DFT results

r²SCAN gives the (201) face of BiNaSe2 (P4_12_12, tetragonal) a specific surface energy of 0.28 J m⁻².
r²SCAN predicts that the (100) face of Ca2GaZn7 (P-4m2, tetragonal) has a specific surface energy of 1.02 J m⁻².
r²SCAN predicts that the (22-1) face of AsBePSn (Cc, monoclinic) (remark: may be polar) has a specific surface energy of 1.02 J m⁻².
r²SCAN gives the (10-11) face of AlErFe2 (P6_3/mmc, hexagonal) a specific surface energy of 1.75 J m⁻².
r2SCAN+rVV10 gives the (001) face of As3In5Se3 (Cm, monoclinic) (remark: may be polar) a specific surface energy of 0.70 J m⁻².
r²SCAN predicts that the (021) face of Cu3Ti-type Cu3Sn has a specific surface energy of 0.94 J m⁻².
r²SCAN predicts that the (120) face of C2GeSi (Pmc2_1, orthorhombic) has a specific surface energy of 2.49 J m⁻².
r²SCAN gives the (01-18) face of LiMoN2 (R3m, rhombohedral) a specific surface energy of 0.92 J m⁻².
DFT-LDA predicts that the (111) face of InNiSb (F-43m, cubic) (no spin) has a specific surface energy of 0.78 J m⁻².
GGA-PBEsol predicts that the (10-10) surface of TiNbFe4 (P-3m1) (8.1 Å film) has a specific surface energy of 3.08 J m⁻².
r²SCAN gives the (001) face of Pd6ScSn (P4/mmm, tetragonal) a specific surface energy of 1.67 J m⁻².
r2SCAN+rVV10 gives the (010) face of GeScSe5Sr2 (Cmc2_1, orthorhombic) (a half layer of Se termination above Se) a specific surface energy of 0.51 J m⁻².